Sr3Fe2VO9 (space group P-3m1, no. 164) by r2SCAN+U -> E_form -2.5 eV atom⁻¹
YRuSi (space group P4/nmm, no. 129) by hybrid DFT (HSE06) -> E_form -1.0 eV atom⁻¹
Ta2GaB (space group P63/mmc, no. 194) by N12 -> E_form -0.6 eV atom⁻¹
BaSrCaPbSe4 (space group P2/m) by hybrid DFT (HSE06) -> E_form -1.8 eV atom⁻¹